First-principles data

- scandium(III) sulfide (Sc2S3) [Fddd, no. 70], (010) slab, Sc2S3 termination above Sc2S3: r²SCAN outer atoms move out from slab middle (Sc) -0.14 Å
- Ca3MgSe4 [P4/mmm, no. 123]: r2SCAN+rVV10 isochoric specific heat at 298 K 0.412 J/(g K)
- ordered Ba0.125Ca0.875 [Immm, no. 71]: r²SCAN energy above hull 26 meV/atom, cohesive energy 2.05 eV/atom, density 1.87 g/cm³
- antimony trisulfide (Sb2S3) [P-1, no. 2], Mg replacing Sb (Mg_Sb), atomic position 2i: 0.39, 0.37, 0.83: r2SCAN+rVV10 with HSE06 band edges transition level above valence band (+1/-1) 0.83 eV, transition level below conduction band (+1/-1) 1.61 eV
- KRuRhAs2 [I-4m2, no. 119]: r²SCAN permittivity at 633 nm (ε1) 9.4, permittivity at 633 nm (ε2) 13
- crystalline CuW on amorphous ZrO2 with 4.5 O/nm² between them: r²SCAN (remark: a learned potential made the glass) work function of the parted electrode 5.298 eV, unrelaxed work of separation 2.813 J/m²
- glassy Se60Ga28Sb12: r2SCAN+rVV10 (remark: a learned potential made the glass) harmonic heat capacity (100 K) 0.213 J/(g K), harmonic heat capacity (150 K) 0.255 J/(g K), harmonic heat capacity (200 K) 0.274 J/(g K), harmonic heat capacity (250 K) 0.285 J/(g K), harmonic heat capacity (300 K) 0.291 J/(g K), harmonic heat capacity (400 K) 0.297 J/(g K)
- chalcopyrite magnesium silicon arsenide, holes: r2SCAN with spin–orbit coupling Seebeck coefficient at 900 K (doping 1e+18 per cm³) 685 μV/K, Seebeck coefficient at 900 K (doping 1e+19 per cm³) 489 μV/K, Seebeck coefficient at 900 K (doping 1e+20 per cm³) 304 μV/K, Seebeck coefficient at 900 K (doping 1e+21 per cm³) 151 μV/K